CdBeO<sub>2</sub> [I-42d] | DFT-r2SCAN | shear modulus: 61 GPa | Young's modulus: 162 GPa
Os4ZnAl6Si [P4mm] | DFT-r2SCAN | shear modulus: 153 GPa | Young's modulus: 369 GPa
BaSeO4 [I41/a] | DFT-r2SCAN | shear modulus: 23.9 GPa | Young's modulus: 64.0 GPa | Poisson ratio: 0.34 | density: 4.88 g/cm³ | hydrostatic bulk modulus: 66.2 GPa | universal anisotropy index: 1.4
YCr4C4 [I4/m] | DFT-r2SCAN | shear modulus: 108 GPa | Young's modulus: 275 GPa | Poisson ratio: 0.27 | density: 5.89 g/cm³ | hydrostatic bulk modulus: 200 GPa | universal anisotropy index: 0.22
Nb<sub>4</sub>CuP [P4/mcc] | DFT-r2SCAN | shear modulus: 91.7 GPa | Young's modulus: 238 GPa | Poisson ratio: 0.30 | density: 8.15 g/cm³ | hydrostatic bulk modulus: 198 GPa | universal anisotropy index: 0.09
Hf<sub>2</sub>Ta<sub>2</sub>C<sub>3</sub> [C2/m] | DFT-r2SCAN | shear modulus: 156 GPa | Young's modulus: 383 GPa | Poisson ratio: 0.22 | density: 13.5 g/cm³ | hydrostatic bulk modulus: 229 GPa | universal anisotropy index: 0.24
Ni<sub>2</sub>VAl [P4/mmm] | DFT-r2SCAN | shear modulus: 103 GPa | Young's modulus: 260 GPa | Poisson ratio: 0.27 | density: 6.78 g/cm³ | hydrostatic bulk modulus: 186 GPa | universal anisotropy index: 0.66
BiSb4Te2 [C2/m] | r2SCAN+D4 | shear modulus: 16 GPa | Young's modulus: 43 GPa
YNiGeSi [Cmcm] | DFT-r2SCAN | shear modulus: 61.1 GPa | Young's modulus: 157 GPa | Poisson ratio: 0.28 | density: 6.15 g/cm³ | hydrostatic bulk modulus: 119 GPa | universal anisotropy index: 0.19
ZrRuIrIn [F-43m] | DFT-r2SCAN | shear modulus: 104 GPa | Young's modulus: 266 GPa | Poisson ratio: 0.28 | density: 12.3 g/cm³ | hydrostatic bulk modulus: 206 GPa | universal anisotropy index: 0.09
Nb<sub>3</sub>MoTe<sub>6</sub>OF<sub>23</sub> [P1] | r2SCAN+rVV10 | shear modulus: 6 GPa | Young's modulus: 16 GPa
MgAu<sub>2</sub>Al<sub>2</sub> [Pmmn] | DFT-r2SCAN | shear modulus: 42.2 GPa | Young's modulus: 111 GPa | Poisson ratio: 0.32 | density: 8.71 g/cm³ | hydrostatic bulk modulus: 104 GPa | universal anisotropy index: 0.51
La<sub>2</sub>Ni<sub>5</sub>B<sub>4</sub> [C2/m] | DFT-r2SCAN | shear modulus: 69.0 GPa | Young's modulus: 179 GPa | Poisson ratio: 0.30 | density: 7.34 g/cm³ | hydrostatic bulk modulus: 146 GPa | universal anisotropy index: 0.68
V<sub>4</sub>GaSnC<sub>2</sub> [P-6m2] | DFT-r2SCAN | shear modulus: 106 GPa | Young's modulus: 261 GPa | Poisson ratio: 0.24 | density: 6.88 g/cm³ | hydrostatic bulk modulus: 165 GPa | universal anisotropy index: 0.07
Ba<sub>3</sub>Bi(BO<sub>3</sub>)<sub>3</sub> [R-3] | DFT-r2SCAN | shear modulus: 34.9 GPa | Young's modulus: 90.5 GPa | Poisson ratio: 0.30 | density: 5.64 g/cm³ | hydrostatic bulk modulus: 73.0 GPa | universal anisotropy index: 0.48
Ti<sub>4</sub>ZnGa<sub>11</sub> [P4mm] | DFT-r2SCAN | shear modulus: 75.1 GPa | Young's modulus: 184 GPa | Poisson ratio: 0.23 | density: 6.94 g/cm³ | hydrostatic bulk modulus: 112 GPa | universal anisotropy index: 0.08